Calculated properties

GdSH (P4/nmm) by HSE06+SOC (remark: another spin order may be lower) → total magnetic moment 6.95 μB per formula unit
V3ReFeSb (Amm2) by r2SCAN → total magnetic moment 0.52 μB per formula unit
Na$_4$Pd$_3$Ge$_4$ (sodium palladium germanide) (P4/mnc) by r2SCAN+rVV10 → total magnetic moment 0.00 μB per formula unit
HfCuCd2 (I4/mmm) by r2SCAN → total magnetic moment 0.00 μB per formula unit
Fe2Co5Si (Pbam) by r2SCAN → total magnetic moment 13.16 μB per formula unit
SrMn2P2 (P-3m1) by WC (remark: other calculations of this phase find no net moment) → total magnetic moment 3.52 μB per formula unit
V$_2$MnSn$_5$Si (vanadium manganese tin silicide) (C2) by r2SCAN (remark: another spin order may be lower) → total magnetic moment 5.97 μB per formula unit
Cs$_4$IO$_6$(IO$_3$)$_2$ (R$\bar{3}$m) by r2SCAN (remark: the magnetic order is undecided) → total magnetic moment 3.00 μB per formula unit